DFT results

DFT (PBEsol) predicts that CuInTeS [Cc] has a formation energy referenced to the I-42d phases of CuInS2 and CuInTe2 of 19.94 meV per atom.